Calculated properties

[HSE06 + spin-orbit coupling] InGaS2 [I4/mcm, tetragonal], p-type conduction: thermopower at 300 K for a doping level of 1e+18 cm⁻³ = -29 μV/K, thermopower at 300 K for a doping level of 1e+19 cm⁻³ = 105 μV/K, thermopower at 300 K for a doping level of 1e+20 cm⁻³ = 140 μV/K, thermopower at 300 K for a doping level of 1e+21 cm⁻³ = 43 μV/K
[r2SCAN + spin-orbit coupling] InGeS3 [P-31m, trigonal], p-type conduction: thermopower at 300 K for a doping level of 1e+18 cm⁻³ = 645 μV/K, thermopower at 300 K for a doping level of 1e+19 cm⁻³ = 447 μV/K, thermopower at 300 K for a doping level of 1e+20 cm⁻³ = 249 μV/K, thermopower at 300 K for a doping level of 1e+21 cm⁻³ = 71 μV/K
[r2SCAN + spin-orbit coupling] HoCuPb [P63mc, hexagonal], p-type conduction (remark: The undoped crystal's own electrons and holes change the coefficient by 10 μV/K or more up to 10²⁰ per cm³ at 300 K, up to 10²⁰ at 600 K and up to 10²¹ at 900 K, and the second set's often at heavier doping and lower temperature too. Those values, of which some even have their sign reversed, hang on the overlap, and on giving electrons and holes the same relaxation time. r2SCAN can close a real gap. In the DFT code and without spin-orbit coupling, HSE06 gives these bands no gap): thermopower at 300 K for a doping level of 1e+18 cm⁻³ = -15 μV/K, thermopower at 300 K for a doping level of 1e+19 cm⁻³ = -15 μV/K, thermopower at 300 K for a doping level of 1e+20 cm⁻³ = -15 μV/K, thermopower at 300 K for a doping level of 1e+21 cm⁻³ = 6 μV/K
[HSE06 + spin-orbit coupling] BiAsTe3 [P21/m, monoclinic], conduction electrons: thermopower at 300 K for a doping level of 1e+18 cm⁻³ = -513 μV/K, thermopower at 300 K for a doping level of 1e+19 cm⁻³ = -316 μV/K, thermopower at 300 K for a doping level of 1e+20 cm⁻³ = -130 μV/K, thermopower at 300 K for a doping level of 1e+21 cm⁻³ = -24 μV/K
[HSE06 + spin-orbit coupling] monoclinic RbH2PO4 [P21/m], electrons: thermopower at 300 K for a doping level of 1e+18 cm⁻³ = -402 μV/K, thermopower at 300 K for a doping level of 1e+19 cm⁻³ = -212 μV/K, thermopower at 300 K for a doping level of 1e+20 cm⁻³ = -67 μV/K
[HSE06 + spin-orbit coupling] Ba3In2(PO4)4 [P21/c, monoclinic], p-type conduction (remark: The holes are so heavy that they may hop rather than move in bands, which the calculation assumes): thermopower at 300 K for a doping level of 1e+18 cm⁻³ = 724 μV/K, thermopower at 300 K for a doping level of 1e+19 cm⁻³ = 525 μV/K, thermopower at 300 K for a doping level of 1e+20 cm⁻³ = 327 μV/K, thermopower at 300 K for a doping level of 1e+21 cm⁻³ = 132 μV/K
[HSE06 + spin-orbit coupling] CaInBr3 [Cmcm, orthorhombic], conduction electrons: thermopower at 300 K for a doping level of 1e+18 cm⁻³ = -401 μV/K, thermopower at 300 K for a doping level of 1e+19 cm⁻³ = -212 μV/K, thermopower at 300 K for a doping level of 1e+20 cm⁻³ = -97 μV/K, thermopower at 300 K for a doping level of 1e+21 cm⁻³ = -74 μV/K
[HSE06 + spin-orbit coupling] rhombohedral AgTaO3 [R3c, rhombohedral], p-type conduction: thermopower at 300 K for a doping level of 1e+18 cm⁻³ = 769 μV/K, thermopower at 300 K for a doping level of 1e+19 cm⁻³ = 570 μV/K, thermopower at 300 K for a doping level of 1e+20 cm⁻³ = 374 μV/K, thermopower at 300 K for a doping level of 1e+21 cm⁻³ = 187 μV/K
[HSE06 + spin-orbit coupling] cubic perovskite RbMgF3 [Pm-3m], holes: thermopower at 300 K for a doping level of 1e+18 cm⁻³ = 809 μV/K, thermopower at 300 K for a doping level of 1e+19 cm⁻³ = 611 μV/K, thermopower at 300 K for a doping level of 1e+20 cm⁻³ = 413 μV/K, thermopower at 300 K for a doping level of 1e+21 cm⁻³ = 219 μV/K
[HSE06 + spin-orbit coupling] CaSnS2 [P21/m, monoclinic], conduction electrons: thermopower at 300 K for a doping level of 1e+18 cm⁻³ = -315 μV/K, thermopower at 300 K for a doping level of 1e+19 cm⁻³ = -140 μV/K, thermopower at 300 K for a doping level of 1e+20 cm⁻³ = -45 μV/K
[HSE06 + spin-orbit coupling] Mg2HgCdS4 [I-42m, tetragonal], p-type conduction: thermopower at 300 K for a doping level of 1e+18 cm⁻³ = 580 μV/K, thermopower at 300 K for a doping level of 1e+19 cm⁻³ = 384 μV/K, thermopower at 300 K for a doping level of 1e+20 cm⁻³ = 203 μV/K, thermopower at 300 K for a doping level of 1e+21 cm⁻³ = 83 μV/K
[HSE06 + spin-orbit coupling] Ti3B4 [Immm, orthorhombic], conduction electrons: thermopower at 300 K for a doping level of 1e+18 cm⁻³ = 0 μV/K, thermopower at 300 K for a doping level of 1e+19 cm⁻³ = 0 μV/K, thermopower at 300 K for a doping level of 1e+20 cm⁻³ = 0 μV/K, thermopower at 300 K for a doping level of 1e+21 cm⁻³ = -1 μV/K